| Crystal | Space group | Functional | Result |
|---|---|---|---|
| Sr2PdIn8 | P4/mmm, #123 | DFT-r2SCAN | worst-axis resistivity scaling figure of merit ρ0 × λ 21.6 ×10⁻¹⁶ Ω m² |
| ZrCo4Si2 | P42/mnm, #136 | DFT-r2SCAN | worst-axis resistivity scaling figure of merit ρ0 × λ 14.7 ×10⁻¹⁶ Ω m²; transport spin polarization 54 % |